Crystal	Symmetry	Case	Functional	Result	experimental value
Sr3AuPO2	P4mm	-	r²SCAN	ρ 5.08 g/cm^3; energy relative to competing phases 223 meV atom⁻¹; cohesive energy (E_coh) 4.48 eV per atom	-
AsBaS₂	No. 5	-	r²SCAN+rVV10	enthalpy of formation -1.32 eV per atom	-
Mn₂O₄W	No. 227	-	r²SCAN+U	net magnetic moment μ 1.14 μ_B/atom	-
Ba₃GaIn	No. 63	-	r²SCAN+rVV10	Ba–Ga nearest-neighbor distance 3.53 Å; Ba–In nearest-neighbor distance 3.55 Å	-
Pd5SnAs	P4/mmm	(001) surface, ending in half a plane of As over 2 Pd	r²SCAN	WF 5.28 eV	-
ε-Bi₂O₃	No. 56	-	r²SCAN	frequency of the highest phonon mode 618 cm^-1; mean phonon frequency 272 cm^-1; Debye temperature from the first moment of the phonon density of states 521 K; widest phononic band gap 8 cm^-1; E_ZPE 50.5 meV atom⁻¹; constant-volume specific heat (Cv, 298 K) 0.223 J/(g K)	Bi2O3 (α, P21/c): Debye temperature = 316 K
CuGeSe₇Y₃	No. 173	Zr_Y center	r²SCAN with HSE06 band edges	number of unpaired electrons (q = +1) 0.00; number of unpaired electrons (q = 0) 1	-
(112̄2)-oriented Ag₂SmZn₃ surface	No. 191	-	r²SCAN	E_surf 1.28 J m⁻²	-